First-principles data

[DFT-r2SCAN] KLiS (space group P4/nmm): mean K on-site force constant = 38 N/m, mean Li on-site force constant = 46 N/m, mean S on-site force constant = 70 N/m
[DFT-r2SCAN] isokite (CaMg(PO4)F): mean Ca on-site force constant = 128 N/m, mean Mg on-site force constant = 207 N/m, mean P on-site force constant = 1008 N/m, mean O on-site force constant = 329 N/m, mean F on-site force constant = 171 N/m